{"formula": "SrAl2C2", "sg": "P-3m1", "case": "at 600 K", "xc": "r2SCAN", "cubic anharmonic force as a percentage of the harmonic force at classical thermal displacements": 20, "percentage contribution of four-phonon processes to the scattering of heat-carrying phonons": 7, "percentage contribution of tunneling to thermal conductivity": 2}
{"formula": "Ti4Mn5Al", "sg": "P4/mmm, No. 123", "xc": "r2SCAN", "unscreened Drude plasma energy [eV]": 3.99, "lowest principal unscreened plasma frequency [eV]": 2.18, "ħω of the lowest plasmon [eV]": 17.62, "percentage of solar radiation absorbed by an opaque slab [%]": 43, "visible light transmittance of a 10 nm film [%]": 29, "width of the hyperbolic frequency range [eV]": 0.00}
{"formula": "Ba2Ti7O16", "sg": "R-3, No. 148", "case": "n-type conduction", "xc": "HSE06+SOC", "remark": "The electrons are so heavy that they may hop rather than move in bands, which the calculation assumes", "Seebeck coefficient S at T = 900 K and doping concentration 1e+18 cm⁻³ [μV/K]": -873, "Seebeck coefficient S at T = 900 K and doping concentration 1e+19 cm⁻³ [μV/K]": -675, "Seebeck coefficient S at T = 900 K and doping concentration 1e+20 cm⁻³ [μV/K]": -476, "Seebeck coefficient S at T = 900 K and doping concentration 1e+21 cm⁻³ [μV/K]": -276}
{"formula": "LiGdCu2F8", "sg": "I422", "xc": "r2SCAN+U", "width of the fully spin-polarized energy window below the VBM [eV]": 0.18, "absolute difference between majority- and minority-spin CBM energies [eV]": 2.34}
{"formula": "Tb6IrSe5", "sg": "C2/m, No. 12", "xc": "linear response in r2SCAN", "λ_e-ph": 0.51}
{"formula": "Y2ScZrAs4", "sg": "P2/m, No. 10", "xc": "r2SCAN", "(ρλ)_max (worst transport axis) [×10⁻¹⁶ Ω m²]": 25.3}
{"formula": "reidite (ZrSiO4)", "sg": "I41/a, No. 88", "xc": "HSE06+BSE", "E_b (lowest direct exciton) [eV]": 0.783, "optical gap (lowest bright exciton) [eV]": 5.247, "index of refraction at 589 nm (excitons included)": 2.122, "experiment": "ZrSiO4 (zircon, I41/amd): refractive index 1.923 (at 589 nm, approximate)"}
{"formula": "ordered CoPTe0.625Se0.375", "sg": "P1, No. 1", "xc": "HSE06", "calculated E_gap [eV]": 1.07}
{"formula": "Cs4PuO5", "sg": "I4, No. 79", "xc": "HSE06", "calculated smallest direct band-gap energy E_g,dir [eV]": 3.11}
{"formula": "Cs3TiOF5", "sg": "I4mm, No. 107", "xc": "r2SCAN shifted to the HSE06 gap", "optical absorption edge at 1 μm⁻¹ (direct transitions only) [eV]": 6.24, "calculated absorption onset energy minus bandgap [eV]": 0.08, "optical absorption edge at 10 μm⁻¹ (direct transitions only) [eV]": 6.97, "direct-transition absorption coefficient α(589 nm) [per μm]": 0.00, "η_max of an ideal 0.5 μm thick solar cell (direct transitions only) [%]": 0.0}
{"formula": "BN", "case": "Ag diffusing interstitially, hexagonal, q=0, unpaired electrons: 1", "xc": "RPA+ on HSE06's orbitals", "remark": "The program warned of lost_moment; this method missed its lab check", "E_m in the (0 0 1) plane [eV]": 0.05}
{"formula": "YRu2Ge3", "sg": "Cmcm, No. 63", "xc": "r2SCAN", "bare plasma frequency ω_pl [eV]": 3.22, "rms electron group velocity at E_F [×10⁵ m/s]": 4.62, "resistivity–mean free path product (ρλ) [×10⁻¹⁶ Ω m²]": 22.7, "smallest principal plasma frequency [eV]": 2.57, "maximum plasma frequency [eV]": 3.80, "electrical resistivity times electron mean free path (ρ·λ) for transport along the best axis [×10⁻¹⁶ Ω m²]": 17.0}
{"formula": "Sr3Zn8Al3", "sg": "Immm, No. 71", "xc": "r2SCAN", "Sr 4d partial density of states at the Fermi level per eV per Sr atom": 0.79, "Zn 3d partial density of states at the Fermi level per eV per Zn atom": 0.009, "Al 3p partial density of states at the Fermi level per eV per Al atom": 0.39}
{"formula": "MoTeSe", "sg": "P63mc", "xc": "HSE06", "calculated E_gap [eV]": 1.15}
{"formula": "Ba2CmReO6", "sg": "Fm-3m", "xc": "r2SCAN", "imaginary part of the interband dielectric function at 3 eV": 1.7, "imaginary part of the interband dielectric function at 5 eV": 3.9}
{"formula": "ZnS", "sg": "P3m1", "case": "-1.6% biaxial strain in the (11-20) plane", "xc": "MVS", "calculated minimum direct band gap [eV]": 3.407, "experiment": "unstrained ZnS (zincblende, F-43m): band gap 3.7 eV (300 K)"}
{"formula": "MnCrTi(PO4)3", "sg": "R3c", "xc": "r2SCAN+U", "μ_Mn [Bohr magnetons]": 4.33, "μ_Cr [Bohr magnetons]": -2.38}
{"formula": "MgVF4", "sg": "Cmmm, No. 65", "xc": "r2SCAN+U", "elastic constant C11 [GPa]": 209, "elastic constant C12 [GPa]": 15.7, "elastic constant C13 [GPa]": 98.3, "elastic constant C22 [GPa]": 235, "elastic constant C23 [GPa]": 54.9, "elastic constant C33 [GPa]": 171}
{"formula": "PtSnS4", "sg": "P2/m, No. 10", "case": "hole carriers", "xc": "r2SCAN+SOC", "remark": "The undoped crystal's own electrons and holes change the coefficient by 10 μV/K or more up to 10¹⁸ per cm³ at 900 K, and the second set's often at heavier doping and lower temperature too. Those values hang on the gap, and on giving electrons and holes the same relaxation time. r2SCAN usually makes a gap too narrow. HSE06 gives these bands a gap of 1.82 eV", "Seebeck coefficient S at T = 900 K and doping concentration 1e+18 cm⁻³ [μV/K]": 687, "Seebeck coefficient S at T = 900 K and doping concentration 1e+19 cm⁻³ [μV/K]": 526, "Seebeck coefficient S at T = 900 K and doping concentration 1e+20 cm⁻³ [μV/K]": 331, "Seebeck coefficient S at T = 900 K and doping concentration 1e+21 cm⁻³ [μV/K]": 157}
{"formula": "Mn2PdCuSb2", "sg": "R3m", "xc": "r2SCAN", "calculated E_gap with SO coupling [eV]": 0.00}
{"formula": "tetragonal BaMoO4", "xc": "r2SCAN", "E(VB) − E(VB−1) [eV]": 0.00}
{"formula": "Y2BeO4", "sg": "Pnma, No. 62", "xc": "PBEsol", "shear elastic modulus [GPa]": 62, "Young's modulus (Y) [GPa]": 158}
{"formula": "RbSn2BrCl4", "sg": "I4/mcm, No. 140", "xc": "r2SCAN+rVV10", "calculated smallest direct band-gap energy E_g,dir [eV]": 2.96, "calculated E_gap with SO coupling [eV]": 2.80}
{"formula": "Be2Am2GeO7", "sg": "P-421m, No. 113", "xc": "r2SCAN", "effective valence band density of states (300 K) [cm⁻³]": 1.9e+21, "splitting between the top valence band and the next same-spin band [eV]": 0.00, "energy spacing ΔE between the α- and β-spin valence-band tops [eV]": 2.10}